Simulation summary

Compound	Symmetry	Functional	Result
SrCaF2	#166	DFT (PBEsol)	volume of the conventional unit cell (hexagonal axes) 270.0 Å³; number of formula units Z 3
PbSi3C2Ge2	#156	MACE-MPA-0 (machine-learned potential)	cell volume V (8 atoms) 134.9 Å³; volume per atom 16.87 Å³
Cu2ZnIn2S5	#8	DFT (PBEsol)	unit-cell volume 409.0 Å³; number of atoms in the cell 20
Sc2Cd3SnO8	Cm	DFT (PBEsol)	volume of the conventional unit cell 387.3 Å³; number of atoms in the cell 28
Ba6Pt	#62	DFT (r2SCAN)	volume of the unit cell 1647 Å³; number of formula units Z 4; volume per atom 58.81 Å³
In2Ga2PAs2Sb	#25	DFT (PBEsol)	volume of the unit cell 208.7 Å³; number of formula units Z 1
IrPtGe2	#26	DFT (PBE)	unit cell volume (Z = 2) 131.0 Å³
Ca2P	#166	DFT (PBE)	unit cell volume (hexagonal axes, 9 atoms) 313.1 Å³; volume per atom 34.78 Å³